Calculated properties

- YCdPb (space group P63mc): DFT-r2SCAN density 8.66 g/cm³, cohesive energy 3.06 eV/atom, states at Fermi level 0.371 per eV per atom